First-principles data

| Crystal | Space group | Case | Functional | Remark | Result |
|---|---|---|---|---|---|
| bismuth oxysulphide (Bi2O2S) | Pnnm | - | r2SCAN with spin–orbit coupling | The undoped crystal's own electrons and holes change the coefficient by 10 μV/K or more up to 10¹⁸ per cm³ at 900 K, and the second set's often at heavier doping and lower temperature too. Those values hang on the gap, and on giving electrons and holes the same relaxation time. r2SCAN usually makes a gap too narrow. HSE06 gives these bands a gap of 1.25 eV | intrinsic Seebeck coefficient at 600 K -476 μV K⁻¹; intrinsic Seebeck coefficient at 900 K -316 μV K⁻¹ |
| Ca5ZnO6 | C2/m | zinc self-interstitial, at the chemical potential limit most favorable to the defect | r2SCAN with HSE06 band edges | further charges may be stable | defect formation energy of the +2 charge state for E_F at the valence band edge -3.46 eV; defect formation energy of the 0 charge state for E_F at the valence band edge 3.85 eV |